DFT results

| Crystal | Space group | Functional | Result |
|---|---|---|---|
| YCo2Ge2 | I4/mmm | DFT-r2SCAN | S_vib(50 K) 10.5 J/(mol K); S_vib(100 K) 44.5 J/(mol K); S_vib(200 K) 107.0 J/(mol K); S_vib(298 K) 151.0 J/(mol K); S_vib(600 K) 235.0 J/(mol K); S_vib(1000 K) 298.0 J/(mol K) |
| Be2SeTe | I-42d | DFT-PBEsol | lowest optical phonon frequency at Γ (imaginary shown as negative) 109.4 1/cm; mean high-frequency relative permittivity 6.960; average linear CTE at 300 K 6.976 ×10⁻⁶ K⁻¹; Grüneisen γ(300 K) 0.834; isobaric heat capacity at 300 K 81.16 J/(mol K); absolute entropy at 298.15 K 96.84 J/(mol K) |
| YRh7 | Fm-3m | DFT-r2SCAN | E above hull 47 meV/atom; atomization energy per atom 5.53 eV atom⁻¹; electronic density of states at the Fermi level N(E_F) 0.87 per eV per atom; bare electronic specific heat coefficient γ 16.48 mJ/(mol K²); volumetric mass density 11.36 g/cm3 |
| Pd5AuIn4 | P4/mmm | DFT-r2SCAN | E above hull 27 meV/atom; atomization energy per atom 3.86 eV atom⁻¹; electronic density of states at the Fermi level N(E_F) 0.32 per eV per atom; bare electronic specific heat coefficient γ 7.6 mJ/(mol K²); volumetric mass density 11.5 g/cm3; formation energy with SOC -0.505 eV atom⁻¹ |
| Hf4PdZn | Cmmm | PBEsol+DMFT | Sommerfeld coefficient 4.776 mJ/(mol K²) |
| Sr2Fe2BiSbN | Cm | PBEsol+DMFT | Sommerfeld coefficient 32.130 mJ/(mol K²) |
| ZnBeO2 | I-42d | r²SCAN, quasi-harmonic to first order, at constant pressure, with the electrons' part, if any | heat capacity at constant pressure at 300 K (r2SCAN) 66.8 J/(mol K) |
| Sr2NdBiO6 | P21/c | DFT-r2SCAN | isochoric molar heat capacity at 50 K 49 J/(mol K); isochoric molar heat capacity at 100 K 110 J/(mol K); isochoric molar heat capacity at 200 K 180 J/(mol K); isochoric molar heat capacity at 298 K 210 J/(mol K); isochoric molar heat capacity at 600 K 238 J/(mol K); isochoric molar heat capacity at 1000 K 245 J/(mol K) |
| BiSb3 | Pmm2 | r²SCAN+rVV10 | E above hull 15 meV/atom; atomization energy per atom 2.73 eV atom⁻¹; electronic density of states at the Fermi level N(E_F) 0.07 per eV per atom; bare electronic specific heat coefficient γ 0.64 mJ/(mol K²); volumetric mass density 7.48 g/cm3; formation energy with SOC 0.024 eV atom⁻¹ |
| Sr2AgSn3 | Fmmm | DFT-r2SCAN | E above hull 12 meV/atom; atomization energy per atom 3.29 eV atom⁻¹; electronic density of states at the Fermi level N(E_F) 0.24 per eV per atom; bare electronic specific heat coefficient γ 3.48 mJ/(mol K²); volumetric mass density 5.71 g/cm3; formation energy with SOC -0.581 eV atom⁻¹ |
| Mg3CuGe2 | Pnma | DFT-r2SCAN | E above hull 95 meV/atom; atomization energy per atom 2.98 eV atom⁻¹; electronic density of states at the Fermi level N(E_F) 0.33 per eV per atom; bare electronic specific heat coefficient γ 4.68 mJ/(mol K²); volumetric mass density 4.16 g/cm3 |
| MgTaN2 | I41/amd | r²SCAN, quasi-harmonic to first order, at constant pressure, with the electrons' part, if any | heat capacity at constant pressure at 300 K (r2SCAN) 75.6 J/(mol K) |
| SrPdAgSi2 | I-4m2 | DFT-r2SCAN | E above hull 33 meV/atom; atomization energy per atom 4.13 eV atom⁻¹; electronic density of states at the Fermi level N(E_F) 0.40 per eV per atom; bare electronic specific heat coefficient γ 4.65 mJ/(mol K²); volumetric mass density 6.19 g/cm3 |
| MgIrF6 | P312 | DFT-r2SCAN | isochoric molar heat capacity at 50 K 27.2 J/(mol K); isochoric molar heat capacity at 100 K 73.6 J/(mol K); isochoric molar heat capacity at 200 K 135.2 J/(mol K); isochoric molar heat capacity at 298 K 163.2 J/(mol K); isochoric molar heat capacity at 600 K 188.8 J/(mol K); isochoric molar heat capacity at 1000 K 195.2 J/(mol K) |
| HfVTe4 | P2/m | r²SCAN+rVV10 | E above hull 79 meV/atom; atomization energy per atom 4.29 eV atom⁻¹; electronic density of states at the Fermi level N(E_F) 0.35 per eV per atom; bare electronic specific heat coefficient γ 4.86 mJ/(mol K²); volumetric mass density 7.04 g/cm3; formation energy with SOC -0.688 eV atom⁻¹ |
| Sc3MgAu4 | R-3m | DFT-r2SCAN | E above hull 0.0 meV/atom; atomization energy per atom 4.26 eV atom⁻¹; electronic density of states at the Fermi level N(E_F) 0.48 per eV per atom; bare electronic specific heat coefficient γ 8.96 mJ/(mol K²); volumetric mass density 10.37 g/cm3; formation energy with SOC -0.849 eV atom⁻¹ |
| HfZr6Rh2 | C2/m | DFT-r2SCAN | E above hull 41 meV/atom; atomization energy per atom 6.08 eV atom⁻¹; electronic density of states at the Fermi level N(E_F) 0.88 per eV per atom; bare electronic specific heat coefficient γ 18.72 mJ/(mol K²); volumetric mass density 8.45 g/cm3; formation energy with SOC -0.374 eV atom⁻¹ |
| V4MoAl | P4/mmm | DFT-r2SCAN | E above hull 54 meV/atom; atomization energy per atom 4.83 eV atom⁻¹; electronic density of states at the Fermi level N(E_F) 0.50 per eV per atom; bare electronic specific heat coefficient γ 7.08 mJ/(mol K²); volumetric mass density 6.34 g/cm3 |
| Ti2VGe2 | P4/mbm | PBEsol+DMFT | Sommerfeld coefficient 8.300 mJ/(mol K²) |
| Ni2SbTe | Pbcm | DFT-r2SCAN | E above hull 43 meV/atom; atomization energy per atom 3.73 eV atom⁻¹; electronic density of states at the Fermi level N(E_F) 0.51 per eV per atom; bare electronic specific heat coefficient γ 4.84 mJ/(mol K²); volumetric mass density 8.60 g/cm3; formation energy with SOC -0.190 eV atom⁻¹ |
| Nb6RhSn | Pm-3 | DFT-r2SCAN | E above hull 52 meV/atom; atomization energy per atom 6.13 eV atom⁻¹; electronic density of states at the Fermi level N(E_F) 1.42 per eV per atom; bare electronic specific heat coefficient γ 26.72 mJ/(mol K²); volumetric mass density 9.08 g/cm3; formation energy with SOC -0.221 eV atom⁻¹ |
| YRu2P2 | I4/mmm | DFT-r2SCAN | E above hull 0.0 meV/atom; atomization energy per atom 5.83 eV atom⁻¹; electronic density of states at the Fermi level N(E_F) 0.38 per eV per atom; bare electronic specific heat coefficient γ 4.45 mJ/(mol K²); volumetric mass density 7.54 g/cm3 |
| BaPdZnGa2 | I-4m2 | DFT-r2SCAN | E above hull 56 meV/atom; atomization energy per atom 3.19 eV atom⁻¹; electronic density of states at the Fermi level N(E_F) 0.39 per eV per atom; bare electronic specific heat coefficient γ 4.60 mJ/(mol K²); volumetric mass density 6.83 g/cm3 |
| Cs2SrIrO6 | Fm-3m | DFT-r2SCAN | E above hull 41 meV/atom; atomization energy per atom 4.26 eV atom⁻¹; electronic density of states at the Fermi level N(E_F) 0.46 per eV per atom; bare electronic specific heat coefficient γ 10.8 mJ/(mol K²); volumetric mass density 6.33 g/cm3; formation energy with SOC -1.536 eV atom⁻¹ |